Calculated properties

Calculations on Ba2GeBr6 (P2_1/c) with r²SCAN+rVV10 yield an EFG tensor eigenvalue V_zz for Ba of -3.72 ×10²¹ V/m², an electric field gradient asymmetry η at the barium nucleus of 0.83, a Ba quadrupolar coupling constant C_Q (absolute value) of 21.2 MHz, a highest Ba NQR frequency of 11.8 MHz, an EFG tensor eigenvalue V_zz for Ge of 2.34 ×10²¹ V/m² and an electric field gradient asymmetry η at the germanium nucleus of 0.99.
With r²SCAN, we obtain for Ni6GaSi (P4/mmm) a nickel 3d density of states at the Fermi energy per eV per nickel atom of 0.78, a gallium 4s density of states at the Fermi energy per eV per gallium atom of 0.068, a gallium 4p density of states at the Fermi energy per eV per gallium atom of 0.061 and a silicon 3p density of states at the Fermi energy per eV per silicon atom of 0.089.
With r²SCAN, we obtain for Sr2Ga2Sn3 (Cmcm) an ε_2^inter(3 eV) of 15 and an ε_2^inter(5 eV) of 4.8.
With r²SCAN, we obtain for Mg4Rh2SnSi (P-6m2) a stiffness matrix element C11 of 197 GPa, a stiffness matrix element C12 of 109 GPa, a stiffness matrix element C13 of 42.5 GPa, a stiffness matrix element C33 of 123 GPa and a stiffness matrix element C44 of 52.1 GPa.
With r²SCAN, we obtain for Sc6CoBi2 (P-62m) a mean Bader effective charge Q_B of Sc of 1.27 e, a mean Bader effective charge Q_B of Co of -3.43 e and a mean Bader effective charge Q_B of Bi of -2.08 e.
Calculations on BaPt2Al2 (101) (I4/mmm) (8.0 Å film) with r²SCAN yield an average nearest-neighbor distance of 2.618 Å, a geometric slab thickness excluding atomic radii of 6.425 Å and a smallest interatomic separation of 2.409 Å.
With r²SCAN with HSE06 band edges, we obtain for boron at the carbon position in Al2CS (P-4m2) (in the growth that favours it most) (remark: further charges may be stable) a midgap formation energy of 1.78 eV.
With MACE-MPA-0+D3(BJ) (machine-learned potential), we obtain for selenium at the chlorine position (2-fold site) in TaOCl2Br (C2/m) (1 in 12) a substitution energy E_sub of 1.6 eV.